DFT results

ZnSnAsP (space group R3m) was studied in r²SCAN, where its average phonon frequency equals 182 cm⁻¹, its Debye temperature from the mean phonon frequency equals 349 K, its largest gap in the vibrational density of states (VDOS) equals 77 cm⁻¹, its vibrational zero-point energy equals 33.9 meV/atom and its specific heat at constant volume at 298 K equals 0.318 kJ/(kg K).
Within r2SCAN+rVV10, C4H7NO4 (space group P21) is found to have a C-projected ⟨ω_ph⟩ of 924 cm⁻¹, a H-projected ⟨ω_ph⟩ of 1726 cm⁻¹, an O-projected ⟨ω_ph⟩ of 487 cm⁻¹ and a N-projected ⟨ω_ph⟩ of 736 cm⁻¹.
Within r²SCAN, TaW₃ (space group Cmcm) is found to have a Ta-projected ⟨ω_ph⟩ of 166 cm⁻¹ and a W-projected ⟨ω_ph⟩ of 161 cm⁻¹.
Within r2SCAN+rVV10, HgBi₂ (space group P-3m1) is found to have a Hg-projected ⟨ω_ph⟩ of 48 cm⁻¹ and a Bi-projected ⟨ω_ph⟩ of 68 cm⁻¹.
Within r2SCAN+rVV10, Cs₂RbAs₂Cl₉ (space group P-3m1) is found to have a Cs-projected ⟨ω_ph⟩ of 57 cm⁻¹, a Rb-projected ⟨ω_ph⟩ of 48 cm⁻¹, an As-projected ⟨ω_ph⟩ of 159 cm⁻¹ and a Cl-projected ⟨ω_ph⟩ of 141 cm⁻¹.
Within r²SCAN, Cu₂MgSiSe₃S (space group Cm) is found to have a Cu-projected ⟨ω_ph⟩ of 116 cm⁻¹, a Mg-projected ⟨ω_ph⟩ of 236 cm⁻¹, a Si-projected ⟨ω_ph⟩ of 359 cm⁻¹, a Se-projected ⟨ω_ph⟩ of 158 cm⁻¹ and a S-projected ⟨ω_ph⟩ of 272 cm⁻¹.
Within r2SCAN+U, CuMn₂CrO₆ (space group P1) is found to have a Cu-projected ⟨ω_ph⟩ of 195 cm⁻¹, a Mn-projected ⟨ω_ph⟩ of 294 cm⁻¹, a Cr-projected ⟨ω_ph⟩ of 322 cm⁻¹ and an O-projected ⟨ω_ph⟩ of 448 cm⁻¹.
Within r²SCAN, lithium gadolinium borate (space group P2₁/c) is found to have a Li-projected ⟨ω_ph⟩ of 397 cm⁻¹, a Gd-projected ⟨ω_ph⟩ of 139 cm⁻¹, a B-projected ⟨ω_ph⟩ of 904 cm⁻¹ and an O-projected ⟨ω_ph⟩ of 475 cm⁻¹.